We ran hybrid DFT (HSE06) on aragonite CaCO3 in Pnma and found that its calculated least direct gap is 6.23 eV and its calculated band gap with spin-orbit coupling is 6.22 eV. We ran DFT (r2SCAN) on the (001) surface of BaAg in Pnma (ending in Ag over Ba) and found that its outer atoms move out from slab middle (Ag) is -0.38 Å. When Na₂SrP₂S₆·8H₂O in C2/c, monoclinic is calculated with r2SCAN+rVV10, the electron mass (along b) is 0.94 m_e, the electron mass (at 2° from c) is 1.0 m_e and the electron mass (at 2° from the normal to the bc plane) is 1.8 m_e. When ordered Mg₀.₂₅Cd₀.₂₅Hg₀.₅S in Pmm2, orthorhombic is calculated with PET-OMAD-S (machine-learned potential), the shear modulus (Hill average) is 16.12 GPa, the Young's modulus (Hill average) is 44.26 GPa, the Poisson's ratio (Hill average) is 0.373, the longitudinal speed of sound in a polycrystal is 3.747 km/s, the transverse speed of sound in a polycrystal is 1.686 km/s and the elastic Debye temperature is 195.2 K. When CaRhPt in Imma is calculated with DFT (r2SCAN), the states at Fermi level with spin-orbit coupling is 0.52 per eV per atom and the cohesive energy with spin-orbit coupling is 4.93 eV/atom. When Na₃LiP₂O₇ in C222₁, orthorhombic is calculated with DFT (r2SCAN), the bulk over shear modulus is 1.87, the longitudinal sound speed is 5.81 km/s, the transverse sound speed is 3.25 km/s, the mean sound speed is 3.61 km/s, the Debye temperature is 474 K and the minimum lattice thermal conductivity is 1.3 W/(m K). When Ca₂SnO₄ (dicalcium stannate) in Cmce, orthorhombic is calculated with DFT (r2SCAN), the electrons per atom (filled shells, Sn 5s) is 0.7, the band centre from the valence band top (filled shells, Sn 5s) is -6.30 eV, the electrons per atom (filled shells, Sn 5p) is 0.9, the band centre from the valence band top (filled shells, Sn 5p) is -3.35 eV, the electrons per atom (filled shells, O 2p) is 5.2 and the band centre from the valence band top (filled shells, O 2p) is -1.42 eV. We ran r2SCAN+U on FeSb3(PO4)4 in Pm and found that its mean Bader charge (Fe) is 2.02 e, its mean Bader charge (Sb) is 2.14 e, its mean Bader charge (P) is 3.87 e and its mean Bader charge (O) is -1.50 e. We ran r2SCAN+rVV10 on C₅H₅O₃N in P1̄, triclinic and found that its energy above hull is 316 meV/atom, its cohesive energy is 4.91 eV/atom and its density is 1.67 g/cm³. When the (100) surface of TaMnP in Pnma (ending in Mn over P) is calculated with DFT (r2SCAN), the work function is 3.77 eV. We ran PET-OMat-S (machine-learned potential) on Hf3Al2B4 in R32 and found that its energy of formation is -0.51 eV/atom. When the InAs₁₋ₓPₓ (x = 0.0625)/In₀.₈₇₅Ga₀.₁₂₅As₀.₅P₀.₅ heterojunction, coherently strained to (001)-oriented GaSb is calculated with HSE06 + spin-orbit coupling, the electron barrier from the first layer into the second is 0.198 eV, the hole barrier from the first layer into the second is 0.041 eV, the calculated first layer's gap is 0.303 eV and the calculated second layer's gap is 0.542 eV. When Nd₂Ni₂Al intermetallic in Immm, orthorhombic is calculated with DFT (r2SCAN), the mean Bader basin volume (Nd) is 21.1 Å³, the mean Bader basin volume (Ni) is 20.5 Å³ and the mean Bader basin volume (Al) is 17.0 Å³. We ran r2SCANh on K3Ta2AsSe11 in Cc and found that its calculated least direct gap is 2.11 eV. We ran r2SCAN + spin-orbit coupling on Sr₄CoNbO₈ (strontium cobalt niobium oxide) in Cmmm, orthorhombic and found that its valence spin splitting is 0.00 meV, its valence spin splitting coefficient α is 0.00 eV Å, its conduction spin splitting is 0.00 meV and its conduction spin splitting coefficient α is 0.00 eV Å. We ran r2SCAN+U on Ce₃BiO₄ (cerium bismuth oxide) in P4/mmm, tetragonal and found that its volume is 19.4 Å³/atom. We ran r2SCAN+rVV10 shifted to the HSE06 gap on CsAg₂BiCl₆ (cesium silver bismuth chloride) in R3, rhombohedral and found that its onset of direct absorption at 1 per μm is 4.07 eV, its calculated onset above band gap is 0.24 eV, its onset of direct absorption at 10 per μm is 4.36 eV, its direct absorption at 589 nm is 0.00 per μm and its efficiency of an ideal solar cell 0.5 μm thick by direct absorption is 0.0 %. We ran r2SCAN+rVV10 on Ba6Bi2PTe in P21/c and found that its nearest neighbours (Ba–P) is 3.12 Å, its nearest neighbours (Ba–Te) is 3.38 Å and its nearest neighbours (Ba–Bi) is 3.55 Å. We ran DFT (r2SCAN) on LaAu₂ZnGe (lanthanum gold zinc germanide) in I4̄m2, tetragonal and found that its colour CIELAB (L*) is 81, its colour CIELAB (a*) is -1, its colour CIELAB (b*) is 6 and its colour CIELAB (C*) is 6. We ran r2SCAN+rVV10 shifted to the HSE06 gap on Sr2GeSe2S2 in Ama2 and found that its refractive index at 589 nm (along a) is 2.44, its refractive index at 589 nm (along b) is 2.33 and its refractive index at 589 nm (along c) is 2.44. We ran DFT (r2SCAN) on Ca₂InGe₂ (calcium indium germanide) in P4/mbm, tetragonal and found that its interband ε2 (3 eV) is 14 and its interband ε2 (5 eV) is 6.0. When Y₄NiTeSe₂ in P2/m, monoclinic is calculated with r2SCAN+rVV10, the plasma frequency is 2.57 eV, the rms Fermi velocity is 3.30 ×10⁵ m/s, the resistivity times mean free path is 26.3 ×10⁻¹⁶ Ω m², the lowest plasma frequency is 2.27 eV, the highest plasma frequency is 2.85 eV and the resistivity times mean free path along best axis is 22.0 ×10⁻¹⁶ Ω m². When the (111) surface plane of Cu₂HfIn intermetallic in Fm3̄m, cubic (half a layer of In termination above Cu) is calculated with DFT (r2SCAN), the work function is 4.67 eV. We ran r2SCAN+U on Ba₂NdMoO₆ (barium neodymium molybdenum oxide) in C2/m, monoclinic and found that its elastic constant (C11) is 225 GPa, its elastic constant (C12) is 74.9 GPa, its elastic constant (C13) is 106 GPa, its elastic constant (C22) is 219 GPa, its elastic constant (C23) is 99.2 GPa and its elastic constant (C33) is 210 GPa.